Calculated properties

BaAg(CO3)2 (C2/c); r2SCAN; shear modulus 21.4 GPa; modulus of elasticity in tension 57.0 GPa; Poisson ratio 0.33; calculated density 4.69 g/cm^3; bulk modulus B 51.2 GPa; elastic anisotropy (universal index) 0.90
KLi2AcCl6 (R3, rhombohedral); r²SCAN+rVV10; basal-plane hole effective mass 6.0 m_0; c-axis hole mass mh,c 1.2 m_0
AuCu5Ga2 (I4/mmm, tetragonal); HSEsol; near-Fermi-level density of states (DOS, window half-width ≈ 0.4 eV) 0.240 states/eV per atom
YHg2 (P6/mmm, hexagonal); r2SCAN; Curie temperature 76 K; mean-field transition temperature TMF 104 K; asymptotic Curie temperature 104 K; spin wave (SW) bandwidth WSW 392 meV
(110) MgNi2O4 surface (I41/a, tetragonal), terminated by O over Ni2O2, from the bulk band edges; r2SCAN; surface electron affinity 5.9 eV
Zr4Sn2CN (P-3m1, trigonal); r2SCAN; L* 76; CIE 1976 a* coordinate -3; b* (CIELAB color) -2; chroma (C*ab) 4
YCuSnSe3 (Ama2, orthorhombic); HSE06; computed band gap 1.6 eV
Ba2CaPdO6 (Fm-3m, cubic); r2SCAN; Curie temperature 320 K; mean-field transition temperature TMF 393 K; asymptotic Curie temperature 393 K; spin wave (SW) bandwidth WSW 132 meV